Cs2TeBr3Cl3 in Fmm2 was studied in PBEsol, where its hole conductivity effective mass (directional harmonic mean) equals 1.540 m0, its VRH shear modulus G equals 6.24 GPa, its Young's modulus (Voigt–Reuss–Hill average) equals 15.75 GPa, its frequency of the highest optical mode at Γ in the computed cell equals 255.5 cm-1, its ΔH_mix relative to Cs2TeCl6 (Fm-3m) and Cs2TeBr6 (Fm-3m) equals 3.692 meV/atom and its Hill-averaged Poisson ratio equals 0.261.
B8P7N in P3m1 was studied in GFN1-xTB (tight binding), where its hole conductivity effective mass (directional harmonic mean) equals 0.331 m0, its VRH shear modulus G equals 147.3 GPa, its Young's modulus (Voigt–Reuss–Hill average) equals 346.0 GPa, its frequency of the highest optical mode at Γ in the computed cell equals 834.7 cm-1, its ΔH_mix relative to BN (P63mc) and BP (P63mc) equals 145.9 meV/atom and its Hill-averaged Poisson ratio equals 0.175.
Na2BaMgN2O8 in P-3 was studied in r2SCAN+rVV10 (remark: doubtful), where its hole conductivity effective mass (directional harmonic mean) equals 2.379 m0.
ZrSiC2 in P3m1 was studied in r2SCAN (remark: doubtful), where its hole conductivity effective mass (directional harmonic mean) equals 1.151 m0.
Within PBEsol, YScN2 in P3m1 (at the lattice parameters of YAlN2) (remark: doubtful) is found to have a hole conductivity effective mass (directional harmonic mean) of 1.825 m0.
Within PBEsol, hexagonal Li3P in P63/mmc ((11-20) biaxial strain, ε = +0.5%) is found to have a hole conductivity effective mass (directional harmonic mean) of 0.644 m0, a VRH shear modulus G of 34.70 GPa, a Young's modulus (Voigt–Reuss–Hill average) of 80.57 GPa, an E_strained − E_unstrained of 0.235 meV/atom and a mean in-plane stress (negative in compression) of 0.516 GPa.
Within rev-vdW-DF2, ScAgSe2 in P-3m1 (+1.5% biaxial strain in (0001), no Poisson relaxation) is found to have a hole conductivity effective mass (directional harmonic mean) of 0.274 m0, an E_strained − E_unstrained of 4.561 meV/atom and a mean in-plane stress (negative in compression) of 2.170 GPa.
ordered Ga0.5Al0.5N in R-3m (at the lattice parameters of InAlN2) was studied in PBE, where its hole conductivity effective mass (directional harmonic mean) equals 0.878 m0.
Within revTPSS, ordered In0.5Al0.5N in P3m1 is found to have a hole conductivity effective mass (directional harmonic mean) of 0.318 m0.
MgNiF4 in Cmmm was studied in PBEsol (remark: doubtful), where its hole conductivity effective mass (directional harmonic mean) equals 8.117 m0.
NaNCO in R3m was studied in LDA, where its hole conductivity effective mass (directional harmonic mean) equals 2.220 m0.
Al2BP3 in P3m1 was studied in r2SCAN, where its hole conductivity effective mass (directional harmonic mean) equals 0.414 m0.
Within r2SCAN, cristobalite-like BPO4 (remark: doubtful) is found to have a hole conductivity effective mass (directional harmonic mean) of 3.613 m0.
Cs2Pb2Br5I in Cmmm was studied in LDA, where its hole conductivity effective mass (directional harmonic mean) equals 0.127 m0.
Cs2AgBiCl6 double perovskite (2 GPa) was studied in LDA, where its hole conductivity effective mass (directional harmonic mean) equals 0.348 m0.
Within PBE, antifluorite Li2Se in Fm-3m is found to have a hole conductivity effective mass (directional harmonic mean) of 0.573 m0.
Within PBEsol+D3(BJ), GaBPSb in P3m1 is found to have a hole conductivity effective mass (directional harmonic mean) of 0.236 m0.
Ba2ZnN2 in I4/mmm was studied in GLLB-SC (remark: doubtful), where its hole conductivity effective mass (directional harmonic mean) equals 0.959 m0.
ceria (CeO2) in Fm-3m (-2% uniaxial deformation along [111]) was studied in PBEsol (remark: doubtful), where its hole conductivity effective mass (directional harmonic mean) equals 1.343 m0.
K2CdCl4 in I4/mmm was studied in WC (remark: doubtful), where its hole conductivity effective mass (directional harmonic mean) equals 0.741 m0.
Within PBEsol, Mg2CdZnS4 in R-3m (remark: doubtful) is found to have a hole conductivity effective mass (directional harmonic mean) of 1.048 m0.
Within r2SCAN, ordered Hf0.5Zr0.5O2 in Pc ((001) biaxial strain, ε = -0.8%) is found to have a hole conductivity effective mass (directional harmonic mean) of 1.927 m0, an E_strained − E_unstrained of 2.203 meV/atom and a mean in-plane stress (negative in compression) of -3.590 GPa.
Within LDA, perovskite KMgF3 in Pm-3m (remark: doubtful) is found to have a hole conductivity effective mass (directional harmonic mean) of 2.335 m0.
ferroelectric orthorhombic ZrO2 (+1.6% uniaxial deformation along [001]) was studied in r2SCAN+rVV10, where its hole conductivity effective mass (directional harmonic mean) equals 1.975 m0, its E_strained − E_unstrained equals 2.780 meV/atom and its uniaxial stress (tension positive) equals 5.227 GPa.
HgZn3Se4 in P3m1 was studied in GLLB-SC, where its hole conductivity effective mass (directional harmonic mean) equals 0.259 m0.
Na2In2SeS3 in Cm was studied in LDA, where its hole conductivity effective mass (directional harmonic mean) equals 0.734 m0 and its ΔH_mix relative to NaInS2 (R-3m) and NaInSe2 (R-3m) equals 6.276 meV/atom.
Within PBE+D4, AlAs ((110) biaxial strain, ε = -0.8%) is found to have a hole conductivity effective mass (directional harmonic mean) of 0.245 m0, an E_strained − E_unstrained of 1.416 meV/atom and a mean in-plane stress (negative in compression) of -1.223 GPa.
ordered Sc0.5Ga0.5N in P3m1 ((0001) biaxial strain, ε = +1%) was studied in r2SCAN (remark: doubtful), where its hole conductivity effective mass (directional harmonic mean) equals 1.487 m0.
Within r2SCAN, Zn3SeTe2 in Imm2 is found to have a hole conductivity effective mass (directional harmonic mean) of 0.250 m0.
wurtzite MgTe was studied in GLLB-SC, where its hole conductivity effective mass (directional harmonic mean) equals 0.552 m0.
PbGeS2 in Pmc21 (-1.5% uniaxial strain along [100]) was studied in optB88-vdW, where its hole conductivity effective mass (directional harmonic mean) equals 0.614 m0, its E_strained − E_unstrained equals 0.820 meV/atom and its uniaxial stress (tension positive) equals -0.698 GPa.
Sc2ZrO5 in Cmc21 was studied in PBEsol (remark: doubtful), where its hole conductivity effective mass (directional harmonic mean) equals 1.270 m0.